Simulation summary

Q: What does HSE06 give for VF₄ (space group #12)?
A: The computed band gap is 4.07 eV.

Q: What does r2SCAN+U give for W₄Gd₂O₁₅ (space group #14)?
A: The density is 6.24 g/cm³ and the energy above competing phases is 28 meV/atom.

Task: estimate the r2SCAN+rVV10 result for C₁₅H₁₂N₄OS (space group #2).
Answer: elastic constant (C45) 2.4 GPa, elastic constant (C46) 0.8 GPa and elastic constant (C56) 0.8 GPa

Q: What does r2SCAN+rVV10 give for Rb3Ag3P2 (space group R-3m) (remark: without LO-TO splitting)?
A: The highest zone-center phonon frequency is 313 cm-1.

Task: estimate the r2SCAN+rVV10 with HSE06 band edges result for the interface between CuAu (101) and GaPO₄ (011̄2).
Answer: electron barrier 2.67 eV

Q: What does r2SCAN give for RhMg₂Cs₂Sb₃O₁₂ (space group #81)?
A: The density is 5.05 g/cm³, the energy above competing phases is -11 meV/atom and the cohesive energy is 4.47 eV/atom.

Q: What does r2SCAN+U give for CaNiCoO(PO4)2 (space group Pm)?
A: The electron mass (along b) is 1.4 m_e.

Q: What does r2SCAN give for AuO (space group #14)?
A: The mean electron effective mass is 0.88 m_e.

Task: estimate the r2SCAN result for Al₂ZnSe₄ (space group #82).
Answer: bulk over shear modulus 1.63, longitudinal sound speed 4.37 km/s, transverse sound speed 2.54 km/s, mean sound speed 2.82 km/s, Debye temperature 290 K and minimum lattice thermal conductivity 0.63 W/(m K)

Task: estimate the r2SCAN result for Au₄AgCa₃ (space group #123).
Answer: elastic constant (C11) 97.1 GPa, elastic constant (C12) 40.1 GPa, elastic constant (C13) 54.5 GPa, elastic constant (C33) 80.9 GPa, elastic constant (C44) 27.2 GPa and elastic constant (C66) 14.0 GPa

Task: estimate the HISS result for Ta2Ti3Ir (space group R-3m).
Answer: lowest optical phonon at the zone centre (negative if imaginary) 101.0 cm⁻¹

Task: estimate the r2SCAN result for the (101̄1) face of Al₃RuSc₂ (space group #194) (Sc-terminated, with Al beneath).
Answer: work function 4.24 eV